First-principles data

With r2SCAN+U and HSE06, we obtain for ZnMnSn2O6 (space group R3, No. 146) (remark: signs depend on the cell's orientation) a piezoelectric strain coefficient (d11) of -0.1 pC/N, a piezoelectric strain coefficient (d14) of 2.2 pC/N, a piezoelectric strain coefficient (d15) of 5.3 pC/N, a piezoelectric strain coefficient (d22) of 0.8 pC/N, a piezoelectric strain coefficient (d31) of 0.4 pC/N and a piezoelectric strain coefficient (d33) of 2.3 pC/N. Calculations on Ag2Ga2TeS3 (space group C2, No. 5) with r2SCAN (remark: signs depend on the cell's orientation) yield a piezoelectric strain coefficient (d14) of -5.8 pC/N, a piezoelectric strain coefficient (d16) of -9.0 pC/N, a piezoelectric strain coefficient (d21) of -6.6 pC/N, a piezoelectric strain coefficient (d22) of -0.4 pC/N, a piezoelectric strain coefficient (d23) of 5.2 pC/N and a piezoelectric strain coefficient (d25) of 1.3 pC/N. With r2SCAN, we obtain for Al17O21N3 (space group P1, No. 1) (remark: signs depend on the cell's orientation) a piezoelectric strain coefficient (d31) of 0.0 pC/N, a piezoelectric strain coefficient (d32) of 0.1 pC/N, a piezoelectric strain coefficient (d33) of 0.0 pC/N, a piezoelectric strain coefficient (d34) of 0.2 pC/N, a piezoelectric strain coefficient (d35) of -1.6 pC/N and a piezoelectric strain coefficient (d36) of 0.0 pC/N. With r2SCAN, we obtain for MgZnSi2As4 (space group I-4, No. 82) (remark: signs depend on the cell's orientation) a piezoelectric strain coefficient (d14) of 0.7 pC/N, a piezoelectric strain coefficient (d15) of 0.9 pC/N, a piezoelectric strain coefficient (d31) of 0.7 pC/N and a piezoelectric strain coefficient (d36) of -0.6 pC/N. With r2SCAN, we obtain for ZnO (space group P63mc) (remark: signs depend on the cell's orientation) a piezoelectric strain coefficient (d15) of -13.9 pC/N, a piezoelectric strain coefficient (d31) of -4.1 pC/N and a piezoelectric strain coefficient (d33) of 8.3 pC/N. With r2SCAN, we obtain for huntite-type HoAl3(BO3)4 (remark: signs depend on the cell's orientation) a piezoelectric strain coefficient (d11) of 5.5 pC/N and a piezoelectric strain coefficient (d14) of -8.2 pC/N. Calculations on Ba2ScGaS5 (space group Cmc21) with r2SCAN+rVV10 and r2SCAN (remark: signs depend on the cell's orientation) yield a piezoelectric strain coefficient (d15) of 1.3 pC/N, a piezoelectric strain coefficient (d24) of -1.9 pC/N, a piezoelectric strain coefficient (d31) of -0.4 pC/N, a piezoelectric strain coefficient (d32) of 8.2 pC/N and a piezoelectric strain coefficient (d33) of -6.1 pC/N. Calculations on InGa2N3 (space group Cc, No. 9) with r2SCAN (remark: signs depend on the cell's orientation) yield a piezoelectric strain coefficient (d31) of 1.1 pC/N, a piezoelectric strain coefficient (d32) of 1.0 pC/N, a piezoelectric strain coefficient (d33) of -2.3 pC/N and a piezoelectric strain coefficient (d35) of -0.4 pC/N. Calculations on SnV3O9 (space group Cc, No. 9) with r2SCAN+U and HSE06 (remark: signs depend on the cell's orientation) yield a piezoelectric strain coefficient (d11) of -2.1 pC/N, a piezoelectric strain coefficient (d12) of 0.5 pC/N, a piezoelectric strain coefficient (d13) of -0.2 pC/N, a piezoelectric strain coefficient (d15) of -0.8 pC/N, a piezoelectric strain coefficient (d24) of 0.1 pC/N and a piezoelectric strain coefficient (d26) of 0.9 pC/N. With r2SCAN, we obtain for LaMgAuP2 (space group P3m1) (remark: signs depend on the cell's orientation) a piezoelectric strain coefficient (d15) of -15.6 pC/N, a piezoelectric strain coefficient (d22) of 1.1 pC/N, a piezoelectric strain coefficient (d31) of -1.5 pC/N and a piezoelectric strain coefficient (d33) of 9.6 pC/N. Calculations on huntite-type YGa3(BO3)4 (space group R32) with r2SCAN (remark: signs depend on the cell's orientation) yield a piezoelectric strain coefficient (d11) of 7.5 pC/N and a piezoelectric strain coefficient (d14) of -11.1 pC/N. With r2SCAN, we obtain for BiTeO4 (space group Cc, No. 9) (remark: signs depend on the cell's orientation) a piezoelectric strain coefficient (d31) of 12.0 pC/N, a piezoelectric strain coefficient (d32) of 9.0 pC/N, a piezoelectric strain coefficient (d33) of -25.2 pC/N and a piezoelectric strain coefficient (d35) of -11.0 pC/N. With r2SCAN, we obtain for Zn2Si2As3P (space group C2, No. 5) (remark: signs depend on the cell's orientation) a piezoelectric strain coefficient (d14) of 1.7 pC/N, a piezoelectric strain coefficient (d16) of -1.4 pC/N, a piezoelectric strain coefficient (d21) of -0.2 pC/N, a piezoelectric strain coefficient (d22) of -0.2 pC/N, a piezoelectric strain coefficient (d23) of 0.1 pC/N and a piezoelectric strain coefficient (d25) of 0.8 pC/N. Calculations on NiCoV4O12 (space group P1, No. 1) with r2SCAN+U and HSE06 (remark: signs depend on the cell's orientation) yield a piezoelectric strain coefficient (d21) of -0.3 pC/N, a piezoelectric strain coefficient (d22) of 0.0 pC/N, a piezoelectric strain coefficient (d23) of -0.2 pC/N, a piezoelectric strain coefficient (d24) of 0.0 pC/N, a piezoelectric strain coefficient (d25) of -1.5 pC/N and a piezoelectric strain coefficient (d26) of -0.2 pC/N. With r2SCAN, we obtain for Ca2Al2SiO7 (space group P-421m, No. 113) (remark: signs depend on the cell's orientation) a piezoelectric strain coefficient (d14) of 8.6 pC/N and a piezoelectric strain coefficient (d36) of 0.6 pC/N. Calculations on MnCr2SnO6 (space group R3, No. 146) with r2SCAN+U and HSE06 (remark: signs depend on the cell's orientation) yield a piezoelectric strain coefficient (d11) of -0.9 pC/N, a piezoelectric strain coefficient (d14) of 0.7 pC/N, a piezoelectric strain coefficient (d15) of -1.5 pC/N, a piezoelectric strain coefficient (d22) of -1.2 pC/N, a piezoelectric strain coefficient (d31) of -1.4 pC/N and a piezoelectric strain coefficient (d33) of 4.8 pC/N.